First-principles data

1. CaWF6 (space group R-3m): HSE volume of the conventional unit cell (hexagonal axes, 24 atoms) 451.9 Å³, volume per atom 18.83 Å³
2. Fe1 I2 (space group #12): r²SCAN+U+rVV10 volume of the conventional unit cell (6 atoms) 194.1 Å³
3. Al1 F8 In2 Y1 (space group #2): PET-MAD-S 1.6 (machine-learned potential) volume of the conventional unit cell (12 atoms) 187.5 Å³
4. Ca1 Mn1 P2 Rh1 (space group #119): PET-OMat-S (machine-learned potential) volume of the conventional unit cell 155.5 Å³, number of atoms in the cell 10
5. C4 N1 Nb5 (space group #166): PET-OMat-S (machine-learned potential) volume of the conventional unit cell (hexagonal axes, Z = 3) 341.6 Å³
6. Be1 Cu2 Se3 Si1 Te1 (space group #1): PET-MAD-S 1.6 (machine-learned potential) volume of the conventional unit cell (Z = 1) 167.7 Å³
7. B1 Bi1 Co2 O10 P2 (space group #11): r²SCAN+U volume of the conventional unit cell 349.8 Å³, number of formula units Z 2
8. Co1 Ni1 Sn2 Sr1 (space group #129): r²SCAN volume of the conventional unit cell 206.3 Å³, number of atoms in the cell 10
9. chalcopyrite CuAlTe2: revPBE+D3 volume of the conventional unit cell (Z = 4) 422.7 Å³, volume per atom 26.42 Å³
10. O4 Ti1 Zr1 (space group #119): PET-OMAD-S (machine-learned potential) volume of the conventional unit cell (12 atoms) 152.7 Å³
11. Se1 Ta2 Te3 (space group #156): PBE+D3(BJ) volume of the conventional unit cell (6 atoms) 145.2 Å³
12. Cs6 Mg1 Te4 (space group #186): r²SCAN+rVV10 volume of the conventional unit cell (Z = 2) 1081 Å³
13. CoNi2B3 (space group Cmcm): r²SCAN volume of the conventional unit cell 187.4 Å³, number of atoms in the cell 24
14. CdSnAsSb (space group I212121): DFT-LDA volume of the conventional unit cell (Z = 4) 481.2 Å³
15. La1 Lu1 O6 Y2 (space group #156): TM volume of the conventional unit cell (Z = 1) 139.9 Å³
16. Y2PtAl (space group Amm2): r²SCAN volume of the conventional unit cell (8 atoms) 187.5 Å³
17. Y2ZnO2 (space group I4/mmm): r²SCAN volume of the conventional unit cell 180.7 Å³, number of atoms in the cell 10, volume per atom 18.07 Å³
18. MoSi2-type Hf2Cu (space group I4/mmm): GGA-PBEsol volume of the conventional unit cell 108.1 Å³, number of atoms in the cell 6, volume per atom 18.02 Å³
19. delafossite CuInO2: HSE volume of the conventional unit cell (hexagonal axes) 164.5 Å³, number of formula units Z 3, volume per atom 13.71 Å³
20. eta-AuSn4 (space group #68): GGA-PBE volume of the conventional unit cell (Z = 4) 527.1 Å³
21. D022 NbAl3: rSCAN volume of the conventional unit cell 125.8 Å³, number of atoms in the cell 8, volume per atom 15.72 Å³
22. Sc2Ni4SiGeC2 (space group Amm2): HSE volume of the conventional unit cell (20 atoms) 247.8 Å³
23. La2 Li5 N4 Ni2 (space group #139): r²SCAN volume of the conventional unit cell 389.7 Å³, number of formula units Z 2
24. O8 Ta2 Ti1 Y1 (space group #82): GGA-PBEsol volume of the conventional unit cell 267.4 Å³, number of formula units Z 2
25. Ga2 Se1 Te2 (space group #8): BEEF-vdW volume of the conventional unit cell (10 atoms) 317.2 Å³
26. TlCuAsSe3 (space group P21/m): r²SCAN+rVV10 volume of the conventional unit cell (12 atoms) 287.6 Å³
27. F6 Sn1 Ti1 (space group #225): PET-MAD-S 1.6 (machine-learned potential) volume of the conventional unit cell 624.1 Å³, number of formula units Z 4
28. Pt1 Si1 Ti1 (space group #62): PET-MAD-S 1.6 (machine-learned potential) volume of the conventional unit cell (12 atoms) 177.6 Å³
29. I1 Nb1 Se1 (space group #216): optB86b-vdW volume of the conventional unit cell 1259 Å³, number of atoms in the cell 48
30. tetragonal LaC2 (space group #139): PET-OMat-S (machine-learned potential) volume of the conventional unit cell 102.6 Å³, number of atoms in the cell 6
31. Pt3Sb2 (space group Ibam): r²SCAN volume of the conventional unit cell 386.1 Å³, number of formula units Z 4
32. C5 Hf1 Ti4 (space group #166): SevenNet-l3i5 (machine-learned potential) volume of the conventional unit cell (hexagonal axes) 320.4 Å³, number of formula units Z 3, volume per atom 10.68 Å³